First-principles data

DFT-PBEsol predicts that SbInSe2 [Cm, #8] (remark: doubtful: it relaxed to a cell whose proportions differ from the given one's by over 8%) has a mean atomic volume of 27.0 A^3/atom.
DFT-HSE06 predicts that Ta6V2Au [Immm] has a mean atomic volume of 16.9 A^3/atom.